A Mg self-interstitial in dolomite CaMg(CO3)2 (space group #148) was studied in r2SCAN with HSE06 band edges (remark: further charges may be stable), where its E_ZPL (electron capture, initial charge +2) equals 3.66 eV, its Franck–Condon relaxation energy on electron trapping by the +2 charge state equals 2.18 eV, its ⟨ħω⟩ (e⁻ capture, initial q = +2) equals 71 meV, its lower-bound Huang-Rhys factor for capture of an electron by the defect with charge +2 equals 30.6, its classical NMP barrier (e⁻ capture, initial charge state +2) equals 0.25 eV and its PL band maximum ħω_max for radiative capture of a CBM electron in charge state +2 equals 1.49 eV.
A F substitutional on O in KTP-type RbTiO(PO4) (site 4a: 0.22 0.55 0.68) was studied in r2SCAN with HSE06 band edges, where its zero-phonon line for hole capture in charge state 0 equals 3.96 eV, its dFC (hole capture, initial charge state 0) equals 0.59 eV, its mean phonon energy ħω for hole capture at q = 0 equals 92 meV, its lower bound on the Huang–Rhys factor S for hole capture in charge state 0 equals 6.5, its classical barrier ΔEb for non-radiative hole capture in the 0 charge state equals 4.76 eV and its emission peak energy for radiative hole capture in charge state 0 equals 3.36 eV.
Within r2SCAN with HSE06 band edges, C on O's site in KBePO4 (space group Pna21) (site 4a at 0.01 0.59 0.01) is found to have a zero-phonon line for hole capture in charge state 0 of 3.99 eV, a dFC (hole capture, initial charge state 0) of 1.32 eV, a mean phonon energy ħω for hole capture at q = 0 of 100 meV, a lower bound on the Huang–Rhys factor S for hole capture in charge state 0 of 13.2, a classical barrier ΔEb for non-radiative hole capture in the 0 charge state of 1.34 eV and an emission peak energy for radiative hole capture in charge state 0 of 2.66 eV.
A F substitutional on O in strontium oxide SrO2 (space group #15) was studied in r2SCAN with HSE06 band edges, where its E_ZPL (electron capture, initial charge 0) equals 3.45 eV, its Franck–Condon relaxation energy on electron trapping by the 0 charge state equals 1.45 eV, its ⟨ħω⟩ (e⁻ capture, initial q = 0) equals 34 meV, its lower-bound Huang-Rhys factor for capture of an electron by the defect with charge 0 equals 42.6, its classical NMP barrier (e⁻ capture, initial charge state 0) equals 0.69 eV and its PL band maximum ħω_max for radiative capture of a CBM electron in charge state 0 equals 2.00 eV.